DFT results

Calculations on AuAm2P2O (space group C2/m) with r2SCAN yield an unsigned on-site spin magnetic moment (Am, w/ SOC) of 5.36 μ_B, an unsigned on-site spin magnetic moment (P, w/ SOC) of 0.11 μ_B and a total spin magnetization with SOC of 11.92 μB per formula unit.